formula	symmetry	theory	remark	result
copper(I) chloride (CuCl)	Fm-3m, #225	SevenNet-0 (machine-learned potential)	-	conventional cell volume (8 atoms) 133.2 Å³
NiPd7	Fm-3m, #225	DFT-PBEsol	-	conventional cell volume 452.8 Å³; number of formula units Z 4
lithium hydride (LiH)	Fm-3m, #225	DFT (LDA)	-	conventional cell volume 59.74 Å³; number of atoms in the cell 8; volume per atom 7.467 Å³
Pd3Sc2Sn2	R3m, #160	PET-OMat-S (machine-learned potential)	-	conventional cell volume (hexagonal axes) 413.1 Å³; number of atoms in the cell 21
CeWC2	Pnma	DFT-r2SCAN	-	conventional cell volume 215.8 Å³; number of atoms in the cell 16
Ag4MgTi	Cmmm, #65	r2SCAN+SOC	-	conventional cell volume (Z = 2) 205.0 Å³; volume per atom 17.09 Å³
Ir2LaMg5	Immm, #71	DFT-r2SCAN	-	conventional cell volume 339.4 Å³; number of atoms in the cell 16
In3NP2	Imm2, #44	PET-OMAD-S (machine-learned potential)	-	conventional cell volume (Z = 2) 259.7 Å³; volume per atom 21.64 Å³
LuO4Sb	C2/c, #15	r2SCAN+D3(BJ)-ATM	-	conventional cell volume 285.3 Å³; number of atoms in the cell 24; volume per atom 11.89 Å³
B2LaNRh2	I4/mmm, #139	LAK	-	conventional cell volume 156.2 Å³; number of atoms in the cell 12
CrNi6Si	P4/mmm, #123	DFT-PBEsol	-	conventional cell volume (8 atoms) 84.05 Å³
FePdPt4Sb	P4/mmm, #123	SevenNet-0 (machine-learned potential)	-	conventional cell volume 120.1 Å³; number of atoms in the cell 7
Ca2N3Ta	C2/c, #15	HSEsol+SOC	-	conventional cell volume (Z = 4) 359.2 Å³
AtBr3	Cmc21, #36	PET-MAD-S 1.6+D3(BJ) (machine-learned potential)	doubtful: it relaxed to a cell whose proportions differ from the given one's by over 8%	conventional cell volume 579.9 Å³; number of atoms in the cell 16
InZn2	C2/m, #12	DFT-PBEsol	-	conventional cell volume 107.5 Å³; number of atoms in the cell 6
AlFe2Ni8	C2/m, #12	DFT-r2SCAN	-	conventional cell volume 241.1 Å³; number of atoms in the cell 22
Ba2FeGaO5	Ima2, #46	PBE+U	-	conventional cell volume (Z = 4) 543.6 Å³
Ga2MoSe6	P21/c, #14	r2SCAN+rVV10	-	conventional cell volume (72 atoms) 1838 Å³
ClNa6O5P	F-43m, #216	DFT-r2SCAN	-	conventional cell volume 814.3 Å³; number of atoms in the cell 52
CuRu2Ti	P4/mmm, #123	DFT-PBE	-	conventional cell volume (4 atoms) 54.88 Å³
N2NaSb	R-3m, #166	DFT-r2SCAN	-	conventional cell volume (hexagonal axes, 12 atoms) 149.4 Å³
O7Sc2Ti2	C2/m, #12	DFT-r2SCAN	-	conventional cell volume 287.5 Å³; number of formula units Z 2
I6SrTl4	P4/mnc, #128	r2SCAN+rVV10	-	conventional cell volume 858.4 Å³; number of formula units Z 2
Ni2RhSc4	R-3m, #166	SevenNet-l3i5 (machine-learned potential)	-	conventional cell volume (hexagonal axes, Z = 3) 387.2 Å³; volume per atom 18.44 Å³